Simulation summary

When AlPTe₄ [P4̄2c] (temperature: 900, bands: hse06, carriers: electrons, doping: 19) is calculated with perturbation theory (r2SCAN), the electronic permittivity, as AMSET was given it is 9.3.
We ran perturbation theory (r2SCAN) on Ru2HfSi [Fm-3m] (temperature: 900, bands: hse06, carriers: holes, doping: 19) and found that its electronic permittivity, as AMSET was given it is 26.5.
When W3Se5S [C2/m] (temperature: 300, bands: hse06, carriers: holes, doping: 19) is calculated with perturbation theory (r2SCAN), the electronic permittivity, as AMSET was given it is 11.5.
We ran perturbation theory (r2SCAN) on Na₄Sn₂Sb₂IBr [R3m] (temperature: 600, bands: hse06, carriers: electrons, doping: 19) and found that its electronic permittivity, as AMSET was given it is 7.9.
When ordered GaSb₀.₇₅As₀.₂₅ [P4̄3m] is calculated with perturbation theory (r2SCAN), the electronic permittivity, as AMSET was given it is 15.0.
When SrGeOSe₂ [P2₁2₁2₁] is calculated with perturbation theory (r2SCAN), the electronic permittivity, as AMSET was given it is 4.8.
We ran perturbation theory (r2SCAN) on Ba₂ZrTe₂Se₂ [Pbam] (temperature: 900, bands: hse06, carriers: electrons, doping: 19) and found that its electronic permittivity, as AMSET was given it is 7.6.
We ran perturbation theory (r2SCAN) on AgCd₂AlTe₄ [I4̄2m] (temperature: 300, bands: hse06, carriers: electrons, doping: 19) and found that its electronic permittivity, as AMSET was given it is 7.5.